Simulation summary

With r2SCAN meta-GGA, we obtain for intermetallic Hf2PdGa in P4/mmm a worst-axis resistivity scaling figure of merit ρ_0 × λ of 16.7 ×10⁻¹⁶ Ω m².
Calculations on intermetallic TbFe4Al8 in I4/mmm with r2SCAN meta-GGA yield a worst-axis resistivity scaling figure of merit ρ_0 × λ of 25.8 ×10⁻¹⁶ Ω m² and a spin polarisation of the current of 19 %.
Calculations on intermetallic YFe5Ga7 in Imm2 with r2SCAN meta-GGA yield a worst-axis resistivity scaling figure of merit ρ_0 × λ of 23.8 ×10⁻¹⁶ Ω m² and a spin polarisation of the current of 53 %.
Calculations on intermetallic LaMg8Ag4 in I4/mmm with r2SCAN meta-GGA yield a worst-axis resistivity scaling figure of merit ρ_0 × λ of 16.2 ×10⁻¹⁶ Ω m².
With r2SCAN meta-GGA, we obtain for intermetallic Y3Pd4Sn4 in Immm a worst-axis resistivity scaling figure of merit ρ_0 × λ of 23.7 ×10⁻¹⁶ Ω m².
With r2SCAN meta-GGA, we obtain for magnesium copper phosphide (MgCu4P3) in P4/mmm a worst-axis resistivity scaling figure of merit ρ_0 × λ of 23.4 ×10⁻¹⁶ Ω m².
Calculations on intermetallic Ba3Pt2Zn4 in C2/m with r2SCAN meta-GGA yield a worst-axis resistivity scaling figure of merit ρ_0 × λ of 21.9 ×10⁻¹⁶ Ω m².
With r2SCAN meta-GGA, we obtain for intermetallic MoPd7 in I4/mmm a worst-axis resistivity scaling figure of merit ρ_0 × λ of 14.2 ×10⁻¹⁶ Ω m².